formula  symmetry  theory  net magnetic moment [μB/formula unit]
GaNi6Si  P4/mmm  r2SCAN  1.24
Zn3FeO4  Cmcm  r2SCAN+U  0.00
cesium cobalt palladium arsenide CsCoPdAs₂  I-4m2  r2SCAN  0.00
H₂Cl₂O₅  Cm  r2SCAN+D4  0.00
CsMo2As2  I4/mmm  r2SCAN+rVV10  0.00
beta-niobium monohydride  -  r2SCAN  0.00
thallium silver selenide TlAgSe₂  P-31m  r2SCAN+D4  0.00
intermetallic RuOs  Pmma  r2SCAN  0.00
calcium oxide  -  r2SCAN  0.00
EuCuSF  P4/nmm  PBEsol  7.00
cobalt aluminum phosphide Co₄AlP₃  Pc  r2SCAN  0.00
barium manganese beryllium phosphide BaMnBeP₂  P4₂/mmc  r2SCAN  0.00